{"formula": "Sn4Fe4Zr3", "sg": "Pnma, No. 62", "case": "u: 4.0, double counting: fixed, bands: r2scan, kelvin: 600", "xc": "r2SCAN+DMFT at 600 K with U = 4 eV and a fixed double counting", "proportion of states on the magnetic ions at the poorer edge of the DMFT band gap, defined as 0 if the gap is absent or set by a broad band [%]": 0.00}
{"formula": "In4Mg2Sr", "sg": "I4/mmm, No. 139", "xc": "r²SCAN", "unscreened free-electron (Drude) plasma energy [eV]": 5.62, "smallest principal value of unscreened ħω_p [eV]": 5.53, "lowest plasmon excitation energy [eV]": 11.15, "negative of the ratio of the real to the imaginary part of the permittivity at 633 nm": 0.54, "solar absorptivity of the opaque material [%]": 26, "daylight transmission at 10 nm thickness [%]": 16}
{"formula": "AlFe4Y", "sg": "F-43m, No. 216", "xc": "r²SCAN", "net spin moment [μ_B/atom]": 1.56}
{"formula": "Ti8C3As2N3", "sg": "P-3m1, No. 164", "xc": "r²SCAN", "imaginary dielectric function ε2 (interband only) at 3 eV": 11, "imaginary dielectric function ε2 (interband only) at 5 eV": 9.7}
{"formula": "CsNaO8BrCl", "sg": "R3m", "xc": "evGW0@r2SCAN", "calculated min. direct gap [eV]": 8.415, "median energy of optical transitions [eV]": 16.68}
{"formula": "Sc2Se3", "sg": "C2/m", "case": "Co on Sc's site, site 4g at 0 0.33 0, in the growth that favours it most", "xc": "r2SCAN with HSE06 band edges", "formation energy at the VBM for charge state +1 [eV]": 1.28, "formation energy at the VBM for charge state 0 [eV]": 1.01, "formation energy at the VBM for charge state -1 [eV]": 1.60, "formation energy at the VBM for charge state -2 [eV]": 2.74}
{"formula": "W3Ru/ZrO2 stack", "xc": "r2SCAN with HSE06 band edges", "remark": "a learned potential made the glass; doubtful", "φBp [eV]": 3.78}
{"formula": "TaMg2O4", "sg": "Imm2, No. 44", "xc": "r²SCAN", "mass density [g/cm³]": 6.17, "E_compound − E_competing phases [meV per atom]": 84, "cohesive energy Ec [eV per atom]": 6.16}